DFT results

formula  space group  functional  result
stannite Ag₂CdGeSe₄  I4̄2m, no. 121  r²SCAN+rVV10  conventional cell volume 415.8 Å³; number of atoms in the cell 16
LiPd₂H  I4/mmm, no. 139  r²SCAN  unit-cell volume (8 atoms) 87.52 Å³
Hf₈Co₄Cu₃Rh  I4/mmm, no. 139  PET-OMat-S (machine-learned potential)  unit cell volume (Z = 2) 523.6 Å³
Mg₃Cd  P6₃/mmc, no. 194  GGA-PBE  cell volume V 174.8 Å³; number of formula units Z 2; volume per atom 21.85 Å³
ZrHfSe₄  P4̄m2, no. 115  PET-OMat-S (machine-learned potential)  cell volume 146.2 Å³; number of formula units Z 1
Zr6SnN  R-3  r²SCAN  volume of the unit cell (hexagonal axes, Z = 3) 493.4 Å³
NiRhAl₂  I4̄m2, no. 119  MACE-MPA-0 (machine-learned potential)  unit cell volume 104.5 Å³; number of formula units Z 2; volume per atom 13.07 Å³
KAg(NO3)2  C2/c  r²SCAN  volume of the conventional unit cell (Z = 4) 581.6 Å³; volume per atom 14.54 Å³
BeCd3S4  I-42m  r²SCAN-L  volume of the conventional unit cell (16 atoms) 354.7 Å³; volume per atom 22.17 Å³
Ba₃Sn₂  P4/mbm, no. 127  r²SCAN+rVV10  cell volume 422.5 Å³; number of atoms in the cell 10
AgAlGeSe₂S₂  C2, no. 5  r²SCAN  volume of the conventional unit cell 333.0 Å³; number of formula units Z 2
tetragonal PbTiO3  P4mm  GGA-PBEsol  unit-cell volume (Z = 1) 63.50 Å³